First-principles data

| formula | space group | method | elastic constant (C44) [GPa] | elastic constant (C55) [GPa] | elastic constant (C66) [GPa] |
|---|---|---|---|---|---|
| SrSc2Ga4 | Immm, #71 | r2SCAN | 57.7 | 33.1 | 53.9 |